Computed values

- tetragonal LiZnPS4 (lithium zinc thiophosphate) (I-4): DFT-r2SCAN cell volume V 298.9 Å³, number of formula units Z 2
- rhombohedral CsICl2 (caesium dichloroiodide) (R-3m): DFT-PBE volume of the unit cell (hexagonal axes) 469.7 Å³, number of formula units Z 3, volume per atom 39.14 Å³
- tetragonal Hf2PdCu3 (P4mm): PET-OMAD-S (machine-learned potential) unit-cell volume 90.94 Å³, number of formula units Z 1
- orthorhombic Pt3Te2 (Cmcm): DFT-r2SCAN cell volume V (Z = 4) 399.2 Å³
- cubic Mo6GeSi (Pm-3): TM volume of the unit cell 118.2 Å³, number of atoms in the cell 8
- cubic BaLa2S4 (Fd-3m): MACE-MPA-0+D3(BJ) (machine-learned potential) volume of the unit cell (56 atoms) 1855 Å³, volume per atom 33.13 Å³
- Y2InN3 (C2/m): PET-OMat-S (machine-learned potential) cell volume V (24 atoms) 341.0 Å³
- orthorhombic Pt2Co3Cu3 (C222): DFT-r2SCAN unit-cell volume 199.9 Å³, number of formula units Z 2
- Cu3Au-type SnNi3: r2SCAN+rVV10 unit cell volume (Z = 1) 49.87 Å³
- orthorhombic LaLu2O4 (Cmcm): DFT-r2SCAN cell volume V 394.7 Å³, number of atoms in the cell 28, volume per atom 14.10 Å³
- trigonal CsLiZnF6 (P312): PET-OMat-S (machine-learned potential) unit-cell volume 159.8 Å³, number of formula units Z 1
- monoclinic Bi2TeO6 (P2_1/c): DFT-r2SCAN unit-cell volume 292.0 Å³, number of formula units Z 2, volume per atom 16.22 Å³
- monoclinic B4N2PAs (Cm): DFT-PBEsol unit cell volume (16 atoms) 146.7 Å³
- monoclinic Pb2SnSe3 (P2_1/m): DFT-PBEsol unit cell volume 332.4 Å³, number of atoms in the cell 12
- MnCoPdNi5 (P4/mmm): DFT-PBEsol volume of the unit cell 90.11 Å³, number of formula units Z 1
- tetragonal Ag2AuSn (P4/mmm): MACE-MPA-0 (machine-learned potential) unit cell volume 78.36 Å³, number of formula units Z 1, volume per atom 19.59 Å³
- monoclinic Ba16LaMn7O32 (C2/m): r2SCAN+U unit cell volume (Z = 2) 1709 Å³
- triclinic Sr2Ca2Bi3PaO12 (P1): DFT-HSE06 unit cell volume (20 atoms) 304.6 Å³, volume per atom 15.23 Å³
- cubic GdMgAl4 (F-43m): DFT-r2SCAN cell volume (24 atoms) 470.2 Å³
- hexagonal CePdAl (P-62m): DFT-r2SCAN unit cell volume (Z = 3) 189.7 Å³
- monoclinic Cu5GaO3S (P2_1/c): r2SCAN+rVV10 cell volume 1000 Å³, number of atoms in the cell 80
- orthorhombic BaF2 (Pnma): DFT-PBE unit cell volume 224.7 Å³, number of atoms in the cell 12, volume per atom 18.72 Å³
- hexagonal KScTe2 (P6_3/mmc): SevenNet-0 (machine-learned potential) unit cell volume (Z = 2) 265.1 Å³
- monoclinic PbSO3 (lead(II) sulfite) (P2_1/m): DFT-PBEsol unit-cell volume (Z = 2) 144.4 Å³, volume per atom 14.44 Å³
- VAl (Cmmm): DFT-r2SCAN cell volume 58.16 Å³, number of atoms in the cell 4, volume per atom 14.54 Å³
- tetragonal LiMn2Ge (P4/mmm): DFT-r2SCAN unit cell volume 57.72 Å³, number of formula units Z 1
- trigonal Ta2NbMo3C3 (P3m1): DFT-PBEsol volume of the conventional unit cell 116.4 Å³, number of atoms in the cell 9
- cubic Laves phase LuAl2: DFT-r2SCAN unit cell volume (Z = 8) 457.0 Å³, volume per atom 19.04 Å³
- CdIrSn2 (Cmcm): DFT-PBEsol conventional cell volume (16 atoms) 328.4 Å³
- Co2PtAl3 (P3m1): SevenNet-0 (machine-learned potential) conventional cell volume (6 atoms) 86.95 Å³
- monoclinic RbCuCrTe2Se (P2_1/m): r2SCAN+rVV10 conventional cell volume (Z = 2) 327.0 Å³, volume per atom 27.25 Å³
- rhombohedral Ti5Re4Al (R-3m): DFT-r2SCAN unit-cell volume (hexagonal axes, 30 atoms) 453.3 Å³